According to HSE06, BaGa4O7 in C2/c has a calculated Eg^dir of 4.25 eV and a calculated E_gap with SO coupling of 4.25 eV.
At the HSE06 level, Ga2TaAsO8 in Cmmm (-3.6% biaxial strain in the (010) plane, other dimensions held) shows a calculated lowest direct band-gap energy E_dir of 3.708 eV, a strain energy of 65.34 meV per atom and a mean biaxial stress (tension positive) of -31.27 GPa.
According to PET-OMat-S (machine-learned potential), Ti3Ir2Cu2Al in Pmm2 has a mean atomic volume of 14.9 Å³/atom.
According to DD-RSH-CAM, AlHf2NbO8 in I-4m2 has an E_onset (α = 10 μm⁻¹) of 6.731 eV, a reflectance R at λ = 589 nm of 10.25 %, a n at 589 nm of 1.942, a k at 589 nm of 0.000, a n at 193 nm of 2.389 and a k at 193 nm of 0.073.